DFT results

At the r2SCAN+U level, NaLaNiWO6 (P21/m) shows an E above hull of 0.0 meV/atom and a density of 6.97 g/cc.
At the r2SCAN level, intermetallic AgIn₈Ga₂ (Immm, #71) shows a reflectivity (450 nm) of 89 %, a reflectivity (550 nm) of 89 %, a reflectivity (633 nm) of 89 % and a reflectivity (650 nm) of 89 %.
At the r2SCAN+rVV10 level, La4RuSeS2 (P2/m) shows a ρ × λ (worst axis) of 33.1 ×10⁻¹⁶ Ω m².
At the r2SCAN level, the terbium osmium oxide Tb₃OsO₇ (Cmcm, #63) shows a ⟨V_Bader⟩(Tb) of 13.7 Å3, a ⟨V_Bader⟩(Os) of 10.6 Å3 and a ⟨V_Bader⟩(O) of 12.9 Å3.
At the r2SCAN level, intermetallic Mg₅AgGa₂ (Pbam, #55) shows a bare Drude plasma energy of 5.96 eV, a minimum principal-axis bare plasma energy ħω_p,min of 5.41 eV, a lowest plasmon frequency of 11.96 eV, a localized surface plasmon resonance quality factor −ε1/ε2 at 633 nm of 1.2, an αs (opaque sample) of 19 % and a VLT (10 nm film) of 16 %.
At the r2SCAN level, the yttrium iron cobalt silicide Y₂FeCo₃Si₄ (P4̄m2, #115) shows a single-crystal elastic constant C11 of 296 GPa, a single-crystal elastic constant C12 of 94.8 GPa, a single-crystal elastic constant C13 of 95.3 GPa, a single-crystal elastic constant C33 of 246 GPa, a single-crystal elastic constant C44 of 117 GPa and a single-crystal elastic constant C66 of 129 GPa.
According to r2SCAN+rVV10, Bi₄Se₄TeS (C2/m, #12) has an E_form of -0.4 eV per atom.
At the r2SCAN level, a (110)-oriented surface of intermetallic Zr₃Au₂Al (Fd3̄m, #227) (half a layer of Au termination above 2 Zr and, on the other side, half a layer of Au termination above Zr₂Au₂Al) shows a mean surface excess energy per unit area of 1.83 J m-2 and a mean direction-averaged surface stress (tensile positive) of 2.0 N/m.
According to r2SCAN, the calcium rhodium oxide Ca₆Rh₅O₁₅ (R32, #155) has a conduction-band effective mass parallel to the ab plane of 20 mₑ and an effective mass of electrons along the crystallographic c axis of 9.8 mₑ.
According to PBEsol, YCdSi (P-62m) has a theoretical band gap Eg of 0.0 eV.
At the r2SCAN+rVV10 level, PbK₂SeS (P2₁/m, #11) shows an energy separation between the two highest valence bands of 0.52 eV.
According to r2SCAN, a (111)-oriented surface of molybdenum boride Mo₅B₆ (Cmmm, #65) has a surface formation energy of 2.4 J m-2.
According to r2SCAN+rVV10, Cs2GeCl5F (I4mm) has a linear pressure coefficient of Eg of -132 meV/GPa, a theoretical ∂Eg/∂(ln V) of 1.99 eV, a theoretical slope of the minimum direct gap vs. ln(V/V0) of 1.99 eV and a bulk modulus B of 15.0 GPa.
According to the study of a defect (r2SCAN, against HSE06's band edges), interstitial Li in Mg2Si (Fm-3m) has an interstitial formation energy at mid-gap (elemental reference) of -0.25 eV.
According to HSE06 with spin–orbit coupling, mobile holes (h⁺) in rocksalt ScAs (Fm3̄m, #225) has a maximum power factor divided by relaxation time at room temperature of 0.0021 ×10¹⁰ W/(m K² s), a maximum power factor divided by relaxation time at 600 K of 0.067 ×10¹⁰ W/(m K² s) and a maximum power factor divided by relaxation time at 900 K of 0.34 ×10¹⁰ W/(m K² s).
At the r2SCAN level, the cerium rhodium silicide Ce₃Rh₄Si₄ (Immm, #71) shows a Ce 5d orbital occupancy per atom of 2.2, a centroid of the occupied Ce 5d PDOS (EF = 0) of -2.69 eV, a Ce 4f orbital occupancy per atom of 1.1, a centroid of the occupied Ce 4f PDOS (EF = 0) of -0.50 eV, a Rh 4d orbital occupancy per atom of 8.3 and a centroid of the occupied Rh 4d PDOS (EF = 0) of -2.99 eV.
According to r2SCAN, SrSnF6 (R-3m) has a theoretical smallest direct gap of 5.81 eV and a bandgap calculated with spin–orbit coupling (SOC) of 5.82 eV.
At the DD-r2SCANH+SOC level, Ga₄SiGe₃O₁₄ (R3̄m, #166) (using the In₄SiGe₃O₁₄ cell parameters) shows a theoretical Eg^dir of 2.537 eV.
At the r2SCAN+rVV10 level, Ba6AuN3 (P21/m) shows a Ba 5p orbital occupancy per atom of 5.9, a centroid of the occupied Ba 5p PDOS (EF = 0) of -13.78 eV, an Au 5d orbital occupancy per atom of 9.9, a centroid of the occupied Au 5d PDOS (EF = 0) of -4.86 eV, a N 2p orbital occupancy per atom of 4.7 and a centroid of the occupied N 2p PDOS (EF = 0) of -1.89 eV.
According to r2SCAN with spin–orbit coupling, mobile holes (h⁺) in Bi₂AgS₃Cl (P2₁/m, #11) (remark: The undoped crystal's own electrons and holes change the coefficient by 10 μV/K or more up to 10¹⁸ per cm³ at 600 K and up to 10¹⁹ at 900 K, and the second set's often at heavier doping and lower temperature too. Those values hang on the gap, and on giving electrons and holes the same relaxation time. r2SCAN usually makes a gap too narrow. HSE06 gives these bands a gap of 1.16 eV) has a Seebeck coefficient S at T = 600 K and doping concentration 1e+18 cm⁻³ of 708 uV/K, a Seebeck coefficient S at T = 600 K and doping concentration 1e+19 cm⁻³ of 520 uV/K, a Seebeck coefficient S at T = 600 K and doping concentration 1e+20 cm⁻³ of 323 uV/K and a Seebeck coefficient S at T = 600 K and doping concentration 1e+21 cm⁻³ of 131 uV/K.
According to r2SCAN, a (010)-oriented surface of intermetallic Pd₃Au₄ (Immm, #71) (film 7.9 angstroms in thickness) has an E_vac − EF of 5.2 eV.
According to r2SCAN, intermetallic Pd₈In (I4/mmm, #139) has a distance between nearest palladium atoms of 2.77 Å and a shortest Pd–In distance of 2.79 Å.
At the r2SCAN with HSE06 band edges level, a native oxygen interstitial (Oᵢ) in scandium indium oxide ScInO₃ (R3̄, #148) shows a no. of unpaired electrons for defect charge +2 of 2, a no. of unpaired electrons for defect charge +1 of 1, a no. of unpaired electrons for defect charge 0 of 0.00 and a no. of unpaired electrons for defect charge -2 of 0.00.
At the r2SCAN+rVV10 level, beta-TcCl₃ shows an average on-site force constant of Tc of 310 N/m and an average on-site force constant of Cl of 119 N/m.
According to r2SCAN with spin–orbit coupling, NiPd5 (P-62m) has a magnetization due to electron spin of 0.35 T.
At the r2SCAN with HSE06's shift level, amorphous Ge₀.₃₁Se₀.₂₅Sb₀.₂₃Te₀.₂₁ (remark: a learned potential made the glass; this method failed a lab check: Tauc gap, between like materials) shows a theoretical Tauc-plot optical bandgap of 0.487 eV.
At the HSE06 level, Na₂SHBr (P2₁/m, #11) shows a theoretical smallest direct gap of 4.51 eV and a bandgap calculated with spin–orbit coupling (SOC) of 4.49 eV.
According to r2SCAN+rVV10, intermetallic BaGaBi₃ (Pmn2₁, #31) has a ρ × λ (worst axis) of 35.0 ×10⁻¹⁶ Ω m².
According to SOGGA, Ga₃In₃As₂Sb₄ (C222, #21) (superlattice with a 1 + 1 repeat) has a density of electronic states g(E) within roughly 0.4 eV on either side of the Fermi level of 0.413 states/eV per atom.
At the HSE06 level, the francium iron fluoride Fr₂Fe₃F₈ (C2/m, #12) shows a theoretical smallest direct gap of 3.10 eV and a bandgap calculated with spin–orbit coupling (SOC) of 2.90 eV.
According to r2SCAN, intermetallic Ti₂TaMo₂ (R3̄m, #166) has a site-resolved magnetic moment (Ti) of 0.10 μ_B.
At the r2SCAN level, Ca3SnS4 (P4/mmm) (remark: has imaginary modes; without LO-TO splitting) shows a maximum zone-center phonon frequency (no LO-TO splitting) of 273 cm-1.